According to HSE, LaAsO3 [P2_1/m, no. 11] has a net magnetic moment of 0.00 μB/formula unit.
At the r2SCAN+D4 level, ε-molybdic oxide shows a net magnetic moment of 0.00 μB/formula unit.
At the r²SCAN level, PtCr2O4 [Imma, no. 74] (remark: another spin order may be lower) shows a net magnetic moment of 6.60 μB/formula unit.
According to r²SCAN, Fe3Ge2 [R-3m] has a net magnetic moment of 0.00 μB/formula unit.
According to r²SCAN, Tl3LuIn2Se6 [C2/m, no. 12] has a net magnetic moment of 0.00 μB/formula unit.
At the r2SCAN+rVV10 level, CoGeNS2 [P2_1, no. 4] shows a net magnetic moment of 0.00 μB/formula unit.
At the GGA-PBEsol level, Mn3Sn [P63/mmc] (remark: other calculations of this phase find no net moment) shows a net magnetic moment of 4.97 μB/formula unit.
At the r²SCAN level, Y4CoIn [F-43m] shows a net magnetic moment of 0.00 μB/formula unit.
According to r²SCAN, Ti3Pt11H2 [C222, no. 21] has a net magnetic moment of 0.00 μB/formula unit.
At the r2SCAN+rVV10 level, SiSeS [Pna2_1, no. 33] shows a net magnetic moment of 0.00 μB/formula unit.
According to r²SCAN, C15 GdIr2 has a net magnetic moment of 7.1 μB/formula unit.
According to r²SCAN, SrAuAl6 [P4/mmm, no. 123] has a net magnetic moment of 0.00 μB/formula unit.
At the r²SCAN level, thiospinel CuTi2S4 [Fd-3m, no. 227] shows a net magnetic moment of 0.75 μB/formula unit.
According to r2SCAN+rVV10, BeZrTe [I4/mmm] has a net magnetic moment of 0.00 μB/formula unit.
At the r²SCAN level, FeAlGe2 [R-3m, no. 166] shows a net magnetic moment of 0.00 μB/formula unit.
According to r²SCAN, Ba4GeAs4 [P-43n, no. 218] has a net magnetic moment of 0.00 μB/formula unit.